Computed values

Formula; Space group; System; Theory; Result
rock-salt CaO; Fm3̄m; point defect Co_Ca; HSE06; "(0/+) thermodynamic transition level above the valence band edge 1.31 eV; (0/+) thermodynamic transition level below the conduction band edge 4.01 eV; (-/0) thermodynamic transition level above the valence band edge 3.83 eV; (-/0) thermodynamic transition level below the conduction band edge 1.49 eV"
strontium calcium gold arsenide SrCaAuAs; F4̄3m; -; LDA; compression modulus 59 GPa